First-principles data

| Crystal | Symmetry | Case | Functional | Remark | Result |
|---|---|---|---|---|---|
| tetragonal Cu$_{2}$LuTbO$_{2}$Se$_{2}$ | P4mm | - | DFT-r2SCAN | 4f levels left out | convex hull distance ΔE$_{hull}$ 24 meV/atom; density 8.39 g/cc |
| tetragonal Mn$_{3}$Nb$_{2}$Ta | P4/mmm | - | DFT-r2SCAN | - | computed VBM–CBM gap 0.0 eV |
| triclinic FeVO$_{4}$·H$_{2}$O | P-1 | - | r²SCAN+U | - | largest local spin moment inside an integration sphere 3.98 Bohr magnetons |
| trigonal Al$_{3}$P$_{2}$As | P3m1 | at 4 GPa | optB88-vdW | - | volume per atom 21 Å³/atom |
| rhombohedral La$_{2}$MgSiO$_{6}$ | R-3 | -3.6% biaxial strain in the (0001) plane | DFT-r2SCAN | - | average electron effective mass 0.57 m₀ |
| R-3m Pt2Te3(0001) on F-43m SiC(110) | - | - | r²SCAN+rVV10 | this method failed a lab check: work of separation | separation work 0.57 J m⁻² |
| cubic PtFe$_{4}$Cr | F-43m | - | DFT-r2SCAN | - | average Bader volume per Cr atom 11.4 Å3; average Bader volume per Fe atom 11.4 Å3; average Bader volume per Pt atom 20.4 Å3 |
| monoclinic Zr$_{2}$Y$_{4}$C$_{5}$N | Cm | - | PET-OMat-S (machine-learned potential) | - | volume per atom 15 Å³/atom |
| monoclinic PdPrKO$_{3}$ | C2/m | at 300 K | DFT-r2SCAN | - | wavenumber below which modes carry 50% of the heat in a polycrystal with 100 nm grains 70 cm⁻¹; wavenumber below which modes carry 90% of the heat in a polycrystal with 100 nm grains 287 cm⁻¹ |
| hexagonal PdNdAs | P6$_{3}$/mmc | - | DFT-r2SCAN | - | volume per atom 21 Å³/atom |
| monoclinic Co$_{3}$KCs$_{2}$Se$_{6}$ | C2/m | - | DFT-r2SCAN | - | volume per atom 23 Å³/atom |
| orthorhombic Hg$_{2}$Co$_{2}$O$_{2}$(SO$_{4}$)$_{2}$·H$_{2}$O | Pbcm | - | DFT-HSE06 | - | computed direct gap E$_{g}$^dir 3.34 eV; computed band gap with SOC 3.34 eV |
| CoAl6 | Cmcm | - | DFT-r2SCAN | - | average Bader volume per Co atom 29.8 Å3; average Bader volume per Al atom 12.1 Å3 |
| monoclinic Cs$_{2}$CrCl$_{5}$·4H$_{2}$O | C2/c | - | r²SCAN+U | - | convex hull distance ΔE$_{hull}$ 0.0 meV/atom; density 2.59 g/cc |
| cubic cuprous sulfide | Pn-3m | - | optB88-vdW | - | lowest optical phonon frequency at Γ (imaginary shown as negative) -31.78 cm⁻¹ |
| monoclinic SnMo$_{2}$ZrSe$_{8}$ | P2/m | - | DFT (LDA) | - | near-Fermi-level density of states (DOS, window half-width ≈ 0.4 eV) 0.474 states/eV per atom |